Computed values

With r2SCAN meta-GGA, we obtain for UB12H12 (P31c, No. 159) a K0 of 27 GPa.
With HSE06 hybrid DFT, we obtain for wurtzite CdS (P63mc) (-2.25% uniaxial strain along [1-100]) a calculated electronic band gap of 2.12 eV. In experiments on unstrained CdS (hexagonal, P63mc), the band gap is 2.42 eV.
With r2SCAN+rVV10, we obtain for tetragonal BaAu2O4(112) on a tetragonal ScVO4(101) substrate a shortest interatomic distance across the interface of 1.94 Å.
Calculations on Ca3RhAs2 (Pnma) with r2SCAN meta-GGA yield a bare plasma frequency ωpl of 1.77 eV, a root-mean-square Fermi velocity of 2.91 ×10⁵ m/s, a figure of merit ρ0λ of 48.4 ×10⁻¹⁶ Ω m², a minimum unscreened plasma frequency of 0.48 eV, a largest principal plasma frequency of 2.95 eV and a product of bulk resistivity and mean free path (ρ0λ) along the optimal axis of 18.4 ×10⁻¹⁶ Ω m².
With r2SCAN+rVV10, we obtain for La6P2NTe3 (C2/m, No. 12) an unscreened free-carrier plasma energy ħω_p of 3.00 eV, a lowest unscreened intraband plasma energy over electric-field directions of 2.04 eV, a lowest volume plasmon energy Ep of 14.25 eV, a solar absorptance αs (opaque) of 66 %, a daylight transmission at 10 nm thickness of 61 % and a hyperbolic bandwidth of 0.36 eV.
With r2SCAN meta-GGA, we obtain for Sc2MgIr4In (P4/mmm, No. 123) a reflectivity (450 nm) of 44 %, a reflectivity (550 nm) of 53 %, a reflectivity (633 nm) of 64 % and a reflectivity (650 nm) of 65 %.
With DFT (PBEsol), we obtain for TiCuAl (Imma, No. 74) a formation energy of -0.33 eV atom⁻¹.
With r2SCAN meta-GGA, we obtain for CsRb2PdF5 (P4/mbm, No. 127) an elastic constant C11 of 42.5 GPa, an elastic constant C12 of 17.4 GPa, an elastic constant C13 of 22.3 GPa, an elastic constant C33 of 51.5 GPa, an elastic constant C44 of 14.1 GPa and an elastic constant C66 of 15.5 GPa.
With r2SCAN meta-GGA, we obtain for Ca3Ni7Pd2 (R-3m, No. 166) a Ca 3d contribution to N(EF) in states per eV per Ca atom of 0.14, a Ni 3d contribution to N(EF) in states per eV per Ni atom of 0.72 and a Pd 4d contribution to N(EF) in states per eV per Pd atom of 0.29.
With DFT (PBEsol), we obtain for a (001) thin film of ZnInGa (thickness ≈ 12 Å, indices referred to the ordered cell) a unit-cell edge length a of 3.986 Å, a b lattice parameter of 9.762 Å, an average distance from each atom to its closest neighbor of 2.634 Å and a z_max − z_min of the atomic positions of 10.37 Å.
With HSE06 hybrid DFT, we obtain for Ge3SeTe2 (Pmmn, No. 59) (ε_biax = -1% in the (100) plane) a calculated minimum direct band gap of 0.665 eV, an energy difference ΔE with respect to the unstrained lattice of 1.468 meV per atom and an average in-plane normal stress (+ tensile, − compressive) of -0.771 GPa.
Calculations on YSc2InN4 (I4/mmm, No. 139) with DFT (PBEsol) (remark: doubtful: two programs disagree under PBEsol) yield a reciprocal of the direction-averaged inverse hole effective mass of 0.430 mₑ.
Calculations on Rb3LaBi2S6 (C2/m, No. 12) with r2SCAN+rVV10 yield an elastic constant C46 of 12.3 GPa.
Calculations on FePt8Al2 (C2/m, No. 12) with r2SCAN with spin–orbit coupling yield a hardness parameter κ of 4.04, an upper limit of the energy product of 17 kJ/m³ and a spin magnetization of 0.29 T.
With HSE06 hybrid DFT, we obtain for O on N's site in Ba2Si5N8 (Pmn21) (site 2a at 0 0.8 0.84) a (+/0) level relative to the valence band maximum of 3.94 eV and a (+/0) level's depth below the conduction band minimum of 0.19 eV.
Calculations on Ca2Mg2In2N (I41/amd) with r2SCAN meta-GGA yield an optical absorption per unit volume of a small spherical particle in water between 400 and 700 nm of 14 μm²/μm³ and an optical absorption per unit volume of a small spherical particle in water between 700 and 1350 nm of 3.5 μm²/μm³.